When FePd4Cu5 in No. 123 is calculated with DFT-r2SCAN, the mean imaginary part of the interband dielectric function from 800 to 2500 nm is 40.
We ran DFT-r2SCAN on CaZn4Sn3 in No. 123 and found that its mean imaginary part of the interband dielectric function from 800 to 2500 nm is 39.
We ran r2SCAN+rVV10 on Ca5Au2Sb5 in No. 12 and found that its mean imaginary part of the interband dielectric function from 800 to 2500 nm is 12.
When Pt2IrTe6 in No. 162 is calculated with r2SCAN+rVV10, the mean imaginary part of the interband dielectric function from 800 to 2500 nm is 29.
We ran DFT-r2SCAN on Ta4GeB2As in No. 187 and found that its mean imaginary part of the interband dielectric function from 800 to 2500 nm is 28.
We ran DFT-r2SCAN on Sc3NiAl3Sn2 in No. 189 and found that its mean imaginary part of the interband dielectric function from 800 to 2500 nm is 19.
When TiIrCu in No. 63 is calculated with DFT-r2SCAN, the mean imaginary part of the interband dielectric function from 800 to 2500 nm is 40.
When Yb7Co4InGe12 in No. 83 is calculated with DFT-r2SCAN, the mean imaginary part of the interband dielectric function from 800 to 2500 nm is 30.
When Y4Sb2AsSe in No. 10 is calculated with r2SCAN+rVV10, the mean imaginary part of the interband dielectric function from 800 to 2500 nm is 2.4.
We ran DFT-r2SCAN on Sr2Mg3AgSn4 in No. 115 and found that its mean imaginary part of the interband dielectric function from 800 to 2500 nm is 15.
We ran DFT-r2SCAN on Mg5RhPd6 in No. 71 and found that its mean imaginary part of the interband dielectric function from 800 to 2500 nm is 46.
When Ba2Pd6SiAs in No. 166 is calculated with DFT-r2SCAN, the mean imaginary part of the interband dielectric function from 800 to 2500 nm is 22.